PBE+U gives lithiated spinel LiCoO₂ a unit cell volume (Z = 16) of 520.3 Å³.
r2SCAN meta-GGA predicts that VCr2B4 [Immm] has a unit cell volume of 114.4 Å³ and a number of formula units Z of 2.
DFT (PBE) gives δ-WN [P6̄m2, no. 187] a conventional cell volume (Z = 1) of 20.80 Å³.
MACE-MPA-0 (machine-learned potential) gives HfSi₂ [Immm, no. 71] (remark: doubtful: it relaxed to a cell whose proportions differ from the given one's by over 8%) a volume of the unit cell of 96.47 Å³ and a number of atoms in the cell of 6.